KNaTe (potassium sodium telluride) (Pnma, #62)
functional: Pollmann-Büttner model on r2SCAN+rVV10, with the ions' screening
direct exciton binding energy including phonon screening: 0.0877 eV
exciton radius for the direct transition with phonon screening: 12.7 Å

RbTlBr2 (P4/mmm)
functional: Pollmann-Büttner model on r2SCAN+rVV10, with the ions' screening
direct exciton binding energy including phonon screening: 0.0469 eV
exciton radius for the direct transition with phonon screening: 13.8 Å

RbTl3Br4 (rubidium thallium bromide) (Pm-3m, #221)
functional: Pollmann-Büttner model on r2SCAN+rVV10, with the ions' screening
direct exciton binding energy including phonon screening: 0.0669 eV
exciton radius for the direct transition with phonon screening: 13.0 Å